VPt on AlGaN2(0001) | r²SCAN with HSE06 band edges (remark: this method failed its lab check) | electron barrier: 1.94 eV | hole barrier: 2.25 eV
triclinic C<sub>10</sub>H<sub>7</sub>Br<sub>2</sub>NO<sub>3</sub>S (P-1) | HSE | computed least direct gap: 3.68 eV | computed band gap with spin-orbit coupling: 3.56 eV